DFT results

compound  symmetry  theory  incompressibility [GPa]
ordered InP$_{0.5}$As$_{0.5}$  P2$_{1}$/m  r²SCAN  56
NiPd$_{5}$  C2/m  MACE-MPA-0 (machine-learned potential)  153
InPd$_{4}$Ta  C2/m  r²SCAN  146
Ba2MnS4  Pnma  r²SCAN+rVV10  43